formula	space group	method	result
LiNi3Cu3Sn	Amm2	DFT-r2SCAN	unit cell volume (16 atoms) 196.5 Å³
MgZn5S5Se	Cm	DFT-PBEsol	unit cell volume (Z = 2) 485.7 Å³
Sc2FeZnB	C2/m	DFT-PBEsol	unit cell volume 156.4 Å³; number of atoms in the cell 10
Bi3O4Br	P4/mmm	MACE-MPA-0 (machine-learned potential)	unit cell volume (Z = 1) 151.0 Å³
Ta3In2C2	P-3m1	DFT-r2SCAN	unit cell volume (Z = 1) 109.0 Å³; volume per atom 15.57 Å³
Cs2Cu2Cd2SeS3	Cm	r²SCAN+rVV10	unit cell volume 538.7 Å³; number of formula units Z 2; volume per atom 26.93 Å³
SrCaSn4Se6	C2/m	DFT-r2SCAN	unit cell volume (24 atoms) 676.3 Å³
RbAgF6	R-3	PBEsol+D3(BJ)	unit cell volume (hexagonal axes, Z = 3) 359.4 Å³; volume per atom 14.98 Å³
double perovskite cesium silver indium bromide	-	DFT-PBE	unit cell volume 1409 Å³; number of atoms in the cell 40; volume per atom 35.23 Å³
SnSi3O8	C2	SevenNet-0 (machine-learned potential)	unit cell volume 397.0 Å³; number of formula units Z 2
Al4Sb3P	P-43m	DFT-PBE	unit cell volume 220.1 Å³; number of formula units Z 1
Ba2LuPdO6	Fm-3m	r²SCAN+rVV10	unit cell volume (40 atoms) 560.5 Å³
TiMoSi	P3m1	DFT-PBE	unit cell volume 48.25 Å³; number of formula units Z 1
YTaAs	I4/mmm	r²SCAN+SOC	unit cell volume 244.7 Å³; number of formula units Z 4
Cs2BeAlTiO4(AsO4)	Pc	DFT-HSE06	unit cell volume 479.1 Å³; number of formula units Z 2
MgAg2SiTeS3	Cm	DFT-r2SCAN	unit cell volume (16 atoms) 378.2 Å³